Computed values

- Zr₂Si₃C₅ (#119): r²SCAN conventional cell volume 252.0 Å³, number of formula units Z 2
- Mn₃Cr₂Ge₃O₁₂ garnet: r²SCAN+U conventional cell volume 1749 Å³, number of formula units Z 8
- Pt₃Te₇ (#147): r²SCAN+rVV10 conventional cell volume 509.8 Å³, number of formula units Z 2, volume per atom 25.49 Å³
- Ba3Ca (Cmmm): MS1 conventional cell volume 482.0 Å³, number of formula units Z 2